Simulation summary

| formula | space group | case | functional | result |
|---|---|---|---|---|
| Hg2ZnS3 | Cmc21 | Cd on Zn's site | the study of a defect in DD-RSH-CAM (with r2SCAN's lattice and size correction) | defect's donor level by DD-RSH-CAM, below the conduction-band bottom 1.54 eV; defect's deepest level by DD-RSH-CAM, from the nearer band edge 0.07 eV |
| YAG (YAG) | Ia3̄d | Na-on-Y substitution (NaY) | the study of a defect in DD-RSH-CAM (with r2SCAN's lattice and size correction) | defect's donor level by DD-RSH-CAM, below the conduction-band bottom 6.48 eV; defect's acceptor level by DD-RSH-CAM, above the valence-band top 2.54 eV; defect's deepest level by DD-RSH-CAM, from the nearer band edge 2.83 eV |